BaV2O6 in C2/m was studied in GGA-PBEsol, where its conventional cell volume (18 atoms) equals 320.4 Å³.
PbHg3S2Te2 in R3m was studied in r2SCAN+rVV10, where its unit cell volume (hexagonal axes) equals 770.2 Å³, its number of formula units Z equals 3 and its volume per atom equals 32.09 Å³.
Within PET-OMat-S (machine-learned potential), InGa3P4 in P3m1 is found to have a cell volume of 177.9 Å³ and a number of formula units Z of 1.
Within GGA-PBEsol, triclinic CaGe2O5 is found to have a cell volume of 182.2 Å³, a number of atoms in the cell of 16 and a volume per atom of 11.39 Å³.